{"compound": "PbNiBiF", "space_group": "P4/nmm", "system": "+1.5% uniaxial strain along [001]", "method": "PBEsol+DMFT", "electronic heat capacity coefficient γ [mJ/(mol K²)]": 7.932}